Calculated properties

## Li2GeMoN4 (I-4), (001) plane strained biaxially by -1%
PBEsol results
lowest optical phonon at the zone centre (negative if imaginary): 230.7 cm⁻¹